| crystal | space group | functional | remark | result |
|---|---|---|---|---|
| La3BiO6 | Ia-3 | HSEsol | - | total spin moment 0.00 μB/formula unit |
| triclinic Mo2GaLiO8 | P-1, no. 2 | DFT (PBEsol) | - | net magnetic moment 0.00 μB/formula unit |
| hexagonal La4SrSi3O13 | P63, no. 173 | r2SCAN meta-GGA | - | net magnetic moment 0.00 μB per formula unit |
| trigonal NpCdNaBr6 | P-31c, no. 163 | r2SCAN+U | - | net moment per formula unit 4.00 μB |
| tetragonal Os5VZr4 | P4/m, no. 83 | DFT (PBE) | - | net magnetic moment per formula unit 0.00 μB |
| tetragonal Ru4VGe3 | I4/mmm, no. 139 | HSE06 hybrid DFT | other calculations of this phase find no net moment | net moment 1.08 μB/formula unit |
| MAX-phase SnHf2N | - | r2SCAN meta-GGA | - | net moment 0.00 μB/formula unit |
| CuAlF5 | Pmmm | r2SCAN meta-GGA | - | total spin moment 0.00 μB/formula unit |
| orthorhombic PdY5Te4 | Cmcm, no. 63 | r2SCAN meta-GGA | - | total magnetic moment 0.00 μB/formula unit |
| Co4Nb4Ge7 | I4/mmm | DFT (PBE) | - | total magnetic moment 0.00 μB/formula unit |
| tetragonal Sn2Ta5Ti | P-4m2, no. 115 | DFT (PBE) | - | total spin moment 0.00 μB/formula unit |
| monoclinic Co6FeHf2 | C2/m, no. 12 | OFR2 | another spin order may be lower | net moment per formula unit 9.28 μB |